First-principles data

| Formula | Space group | System | Theory | Magnetic ordering temperature T_C (force theorem) [K] | observed |
|---|---|---|---|---|---|
| CrGeO₄ | I4₁/a, #88 | transition: Curie | PBE force theorem, Monte Carlo | 252 | - |
| Heusler Ni₂MnSn | - | transition: Curie | PBE force theorem, Monte Carlo | 326 | Curie temperature 344 K |
| Fe₆GaAl | P4/mmm, #123 | transition: Curie | PBE force theorem, Monte Carlo | 1309 | - |
| NbCo₄Pt₅ | Pmmm, #47 | transition: Curie | PBE force theorem, Monte Carlo | 769 | - |